Ba2ZnS3 (space group Pnma) by derived from AMSET without the carriers' screening of phonons (r2SCAN's bands fitted to HSE06's, with spin-orbit coupling), and from the phonons' Boltzmann equation (r2SCAN+rVV10) → peak n-type ZT at 600 K with the lattice thermal conductivity scaled from 300 K 0.133